First-principles data

With the study of doping limits (r2SCAN+rVV10, against HSE06's band edges), we obtain for Al₄Ga₂Zn₃Se₁₂ (C2, No. 5) a lowest Fermi level attainable by p-type doping, referenced to the VBM of 0.95 eV, an n-type doping limit below the CBM of 1.23 eV and a doping limit (lesser of n-type and p-type) of 0.95 eV. Calculations on Zn₂MgS₃ (Cc, No. 9) with the study of doping limits (r2SCAN+rVV10, against HSE06's band edges) yield a lowest Fermi level attainable by p-type doping, referenced to the VBM of -0.06 eV and an n-type doping limit below the CBM of 0.24 eV.